Crystal, Symmetry, System, Theory, Migration energy barrier along the [0 1 0] direction [eV]
Ga2O3, C2/m, "C migration by the interstitial mechanism, β-phase, charge 0", HSE06, 1.79